{"formula": "orthorhombic AuSnBi", "sg": "No. 70", "xc": "PBEsol", "cell volume V [Å³]": 1176, "number of formula units Z": 16}
{"formula": "tetragonal MoWIr4Si2", "sg": "No. 123", "xc": "PBEsol", "volume of the unit cell [Å³]": 109.9, "number of atoms in the cell": 8, "volume per atom [Å³]": 13.74}
{"formula": "tetragonal YRuSb2", "sg": "No. 129", "xc": "PBEsol", "conventional cell volume [Å³]": 177.7, "number of atoms in the cell": 8}
{"formula": "monoclinic PdNiSi2", "sg": "No. 11", "xc": "PBEsol", "volume of the unit cell [Å³]": 212.2, "number of atoms in the cell": 16}
{"formula": "trigonal TlTaTeO6", "sg": "No. 149", "xc": "HSE06", "unit cell volume [Å³]": 153.8, "number of formula units Z": 1, "volume per atom [Å³]": 17.09}
{"formula": "orthorhombic Rb2CuAuC4", "sg": "No. 47", "xc": "WC", "unit cell volume [Å³]": 201.9, "number of atoms in the cell": 8}
{"formula": "tellurium-I", "xc": "PBE+D3(BJ)", "volume of the conventional unit cell (3 atoms) [Å³]": 96.22, "volume per atom [Å³]": 32.07}
{"formula": "orthorhombic strontium metavanadate", "sg": "No. 64", "xc": "r2SCAN+rVV10", "volume of the conventional unit cell [Å³]": 560.9, "number of formula units Z": 4, "volume per atom [Å³]": 15.58}
{"formula": "tetragonal zinc germanium dinitride", "sg": "No. 115", "xc": "HSE06", "unit-cell volume [Å³]": 45.16, "number of atoms in the cell": 4}
{"formula": "Mn2ZnAl", "sg": "P4/mmm", "xc": "PBEsol", "unit cell volume [Å³]": 50.88, "number of formula units Z": 1, "volume per atom [Å³]": 12.72}
{"formula": "tetragonal Ag2CuAuSb2", "sg": "No. 115", "xc": "HSE12", "unit cell volume (Z = 1) [Å³]": 121.1}
{"formula": "orthorhombic Fe5Ni", "sg": "No. 65", "xc": "EAM (force field)", "unit cell volume [Å³]": 138.1, "number of formula units Z": 2}
{"formula": "hexagonal AuAg", "sg": "No. 187", "xc": "PBE", "unit-cell volume (Z = 1) [Å³]": 35.69, "volume per atom [Å³]": 17.85}
{"formula": "rhombohedral KPt2S3", "sg": "No. 166", "xc": "HSE06", "conventional cell volume (hexagonal axes, Z = 6) [Å³]": 844.9}
{"formula": "trigonal MoSSe", "sg": "No. 164", "xc": "SevenNet-l3i5+D3(BJ) (machine-learned potential)", "cell volume V (Z = 2) [Å³]": 110.5}
{"formula": "tetragonal K2Li2TiSe4", "sg": "No. 121", "xc": "r2SCAN+rVV10", "volume of the unit cell (18 atoms) [Å³]": 578.3, "volume per atom [Å³]": 32.13}
{"formula": "MgHfN2", "sg": "R-3m", "xc": "r2SCAN", "volume of the unit cell (hexagonal axes, 12 atoms) [Å³]": 134.5, "volume per atom [Å³]": 11.21}
{"formula": "trigonal GaAl2Sb3", "sg": "No. 156", "xc": "PBEsol", "cell volume V [Å³]": 173.8, "number of atoms in the cell": 6}
{"formula": "trigonal ScCrWO6", "sg": "No. 150", "xc": "PBE+U", "cell volume V (27 atoms) [Å³]": 310.2}
{"formula": "Zr2Sn2C", "sg": "P-3m1", "xc": "r2SCAN", "unit cell volume (5 atoms) [Å³]": 100.9}
{"formula": "cubic SrCa3Pt", "sg": "No. 221", "xc": "r2SCAN+rVV10", "conventional cell volume [Å³]": 186.0, "number of atoms in the cell": 5}
{"formula": "rhombohedral gallium monosulfide", "sg": "No. 166", "xc": "rev-vdW-DF2", "volume of the conventional unit cell (hexagonal axes) [Å³]": 262.6, "number of atoms in the cell": 12}
{"formula": "ST12 germanium", "xc": "CHGNet 0.3.0 (machine-learned potential)", "remark": "doubtful: it relaxed to a cell whose proportions differ from the given one's by over 8%", "unit cell volume (12 atoms) [Å³]": 250.9}
{"formula": "IrPt", "sg": "Cmmm", "xc": "PBEsol", "unit-cell volume [Å³]": 59.27, "number of formula units Z": 2}
{"formula": "triclinic Ge2SnSiO8", "sg": "No. 1", "xc": "PBEsol", "cell volume [Å³]": 217.9, "number of atoms in the cell": 12, "volume per atom [Å³]": 18.16}
{"formula": "tetragonal YTeI", "sg": "No. 129", "xc": "MS2", "unit-cell volume [Å³]": 187.6, "number of formula units Z": 2}
{"formula": "cubic K2TaBiO6", "sg": "No. 225", "xc": "MACE-MPA-0 (machine-learned potential)", "unit cell volume (40 atoms) [Å³]": 573.8, "volume per atom [Å³]": 14.35}
{"formula": "tetragonal FeNi2Zn", "sg": "No. 123", "xc": "r2SCAN", "cell volume [Å³]": 45.68, "number of atoms in the cell": 4}
{"formula": "triclinic In2SnO5", "sg": "No. 2", "xc": "r2SCAN+rVV10", "unit cell volume [Å³]": 393.9, "number of formula units Z": 4}
{"formula": "orthorhombic VCuNi", "sg": "No. 44", "xc": "PET-OMat-S (machine-learned potential)", "conventional cell volume (6 atoms) [Å³]": 70.73}
{"formula": "orthorhombic Ga3O3N", "sg": "No. 44", "xc": "r2SCAN", "volume of the unit cell [Å³]": 287.0, "number of atoms in the cell": 28}
{"formula": "Sb2Se", "sg": "C2/m", "xc": "r2SCAN+rVV10", "unit cell volume (12 atoms) [Å³]": 328.6}